Computed values

Formula & Space group & Case & Theory & Remark & Result \\
\hline
PbS3 & P21/m & holes & HSE06 + spin-orbit coupling & - & Seebeck coefficient at 600 K and a carrier concentration of 1e+18 cm⁻³ 470 μV K⁻¹; Seebeck coefficient at 600 K and a carrier concentration of 1e+19 cm⁻³ 285 μV K⁻¹; Seebeck coefficient at 600 K and a carrier concentration of 1e+20 cm⁻³ 119 μV K⁻¹; Seebeck coefficient at 600 K and a carrier concentration of 1e+21 cm⁻³ 55 μV K⁻¹ \\
Bi2PdO4 & P4/ncc & free carriers (electrons) & r2SCAN + spin-orbit coupling & The undoped crystal's own electrons and holes change the coefficient by 10 μV/K or more up to 10¹⁹ per cm³ at 300 K, up to 10²⁰ at 600 K and up to 10²⁰ at 900 K, and the second set's often at heavier doping and lower temperature too. Those values, of which some even have their sign reversed, hang on the gap, and on giving electrons and holes the same relaxation time. r2SCAN usually makes a gap too narrow. HSE06 gives these bands a gap of 1.43 eV & Seebeck coefficient at 600 K and a carrier concentration of 1e+19 cm⁻³ -43 μV K⁻¹; Seebeck coefficient at 600 K and a carrier concentration of 1e+20 cm⁻³ -190 μV K⁻¹; Seebeck coefficient at 600 K and a carrier concentration of 1e+21 cm⁻³ -73 μV K⁻¹ \\
TlGaSe2 & I4/mcm & free carriers (electrons) & HSE06 + spin-orbit coupling & - & Seebeck coefficient at 600 K and a carrier concentration of 1e+18 cm⁻³ -463 μV K⁻¹; Seebeck coefficient at 600 K and a carrier concentration of 1e+19 cm⁻³ -271 μV K⁻¹; Seebeck coefficient at 600 K and a carrier concentration of 1e+20 cm⁻³ -114 μV K⁻¹ \\
Zn2Ge3O8 & C2/m & holes & r2SCAN + spin-orbit coupling & - & Seebeck coefficient at 600 K and a carrier concentration of 1e+18 cm⁻³ 728 μV K⁻¹; Seebeck coefficient at 600 K and a carrier concentration of 1e+19 cm⁻³ 530 μV K⁻¹; Seebeck coefficient at 600 K and a carrier concentration of 1e+20 cm⁻³ 332 μV K⁻¹; Seebeck coefficient at 600 K and a carrier concentration of 1e+21 cm⁻³ 141 μV K⁻¹ \\
cubic CsPbF3 & Pm-3m & holes & HSE06 + spin-orbit coupling & - & Seebeck coefficient at 600 K and a carrier concentration of 1e+18 cm⁻³ 444 μV K⁻¹; Seebeck coefficient at 600 K and a carrier concentration of 1e+19 cm⁻³ 252 μV K⁻¹; Seebeck coefficient at 600 K and a carrier concentration of 1e+20 cm⁻³ 94 μV K⁻¹ \\
AgCuIn2Sn2S8 & Imm2 & free carriers (electrons) & r2SCAN + spin-orbit coupling & The undoped crystal's own electrons and holes change the coefficient by 10 μV/K or more up to 10¹⁸ per cm³ at 900 K, and the second set's often at heavier doping and lower temperature too. Those values hang on the gap, and on giving electrons and holes the same relaxation time. r2SCAN usually makes a gap too narrow. HSE06 gives these bands a gap of 1.38 eV & Seebeck coefficient at 600 K and a carrier concentration of 1e+18 cm⁻³ -419 μV K⁻¹; Seebeck coefficient at 600 K and a carrier concentration of 1e+19 cm⁻³ -242 μV K⁻¹; Seebeck coefficient at 600 K and a carrier concentration of 1e+20 cm⁻³ -140 μV K⁻¹ \\
Cu3PS4 & I-42m & free carriers (electrons) & r2SCAN + spin-orbit coupling & The undoped crystal's own electrons and holes change the coefficient by 10 μV/K or more up to 10¹⁸ per cm³ at 900 K, and the second set's often at heavier doping and lower temperature too. Those values hang on the gap, and on giving electrons and holes the same relaxation time. r2SCAN usually makes a gap too narrow. HSE06 gives these bands a gap of 2.11 eV & Seebeck coefficient at 600 K and a carrier concentration of 1e+18 cm⁻³ -617 μV K⁻¹; Seebeck coefficient at 600 K and a carrier concentration of 1e+19 cm⁻³ -420 μV K⁻¹; Seebeck coefficient at 600 K and a carrier concentration of 1e+20 cm⁻³ -234 μV K⁻¹; Seebeck coefficient at 600 K and a carrier concentration of 1e+21 cm⁻³ -111 μV K⁻¹ \\
alpha-Ti3AlC2 & - & free carriers (electrons) & r2SCAN + spin-orbit coupling & The undoped crystal's own electrons and holes change the coefficient by 10 μV/K or more up to 10²¹ per cm³ at 300 K, up to 10²¹ at 600 K and up to 10²¹ at 900 K, and the second set's often at heavier doping and lower temperature too. Those values, of which some even have their sign reversed, hang on the overlap, and on giving electrons and holes the same relaxation time. r2SCAN can close a real gap. HSE06 gives these bands no gap & Seebeck coefficient at 600 K and a carrier concentration of 1e+18 cm⁻³ 18 μV K⁻¹; Seebeck coefficient at 600 K and a carrier concentration of 1e+19 cm⁻³ 18 μV K⁻¹; Seebeck coefficient at 600 K and a carrier concentration of 1e+20 cm⁻³ 18 μV K⁻¹; Seebeck coefficient at 600 K and a carrier concentration of 1e+21 cm⁻³ 14 μV K⁻¹ \\
BiCdS2Br & C2/m & holes & HSE06 + spin-orbit coupling & - & Seebeck coefficient at 600 K and a carrier concentration of 1e+18 cm⁻³ 716 μV K⁻¹; Seebeck coefficient at 600 K and a carrier concentration of 1e+19 cm⁻³ 518 μV K⁻¹; Seebeck coefficient at 600 K and a carrier concentration of 1e+20 cm⁻³ 325 μV K⁻¹; Seebeck coefficient at 600 K and a carrier concentration of 1e+21 cm⁻³ 148 μV K⁻¹ \\
Bi2Cu2O2TeS & P4mm & free carriers (electrons) & r2SCAN + spin-orbit coupling & The undoped crystal's own electrons and holes change the coefficient by 10 μV/K or more up to 10¹⁹ per cm³ at 300 K, up to 10²⁰ at 600 K and up to 10²⁰ at 900 K, and the second set's often at heavier doping and lower temperature too. Those values, of which some even have their sign reversed, hang on the gap, and on giving electrons and holes the same relaxation time. r2SCAN usually makes a gap too narrow. HSE06 gives these bands a gap of 0.27 eV & Seebeck coefficient at 600 K and a carrier concentration of 1e+18 cm⁻³ 26 μV K⁻¹; Seebeck coefficient at 600 K and a carrier concentration of 1e+19 cm⁻³ 11 μV K⁻¹; Seebeck coefficient at 600 K and a carrier concentration of 1e+20 cm⁻³ -81 μV K⁻¹; Seebeck coefficient at 600 K and a carrier concentration of 1e+21 cm⁻³ -70 μV K⁻¹ \\
ZrSiTe & P4/nmm & free carriers (electrons) & HSE06 + spin-orbit coupling & - & Seebeck coefficient at 600 K and a carrier concentration of 1e+18 cm⁻³ -9 μV K⁻¹; Seebeck coefficient at 600 K and a carrier concentration of 1e+19 cm⁻³ -9 μV K⁻¹ \\